Compound & Symmetry & Theory & Result \\
\hline
B1 lead selenide & - & PBEsol & unit-cell volume (8 atoms) 226.7 Å³; volume per atom 28.34 Å³ \\
rock-salt cadmium oxide & - & RPBE & unit-cell volume (Z = 4) 113.1 Å³ \\
rhombohedral Sn2AlPd4Ca & R-3m & r2SCAN & unit-cell volume (hexagonal axes) 449.3 Å³; number of formula units Z 3 \\
monoclinic IrSc2Ge & P21/m & r2SCAN & unit-cell volume 147.4 Å³; number of formula units Z 2 \\
Sn3Si & P-4m2 & rSCAN & unit-cell volume 98.49 Å³; number of atoms in the cell 4 \\
triclinic FeLaN3 & P-1 & r2SCAN & unit-cell volume 132.4 Å³; number of formula units Z 2 \\
cubic MoNiBa2Se6 & Fm-3m & PBEsol & unit-cell volume (40 atoms) 951.0 Å³; volume per atom 23.78 Å³ \\
orthorhombic RhNi2 & Immm & r2SCAN & unit-cell volume (Z = 2) 70.98 Å³; volume per atom 11.83 Å³ \\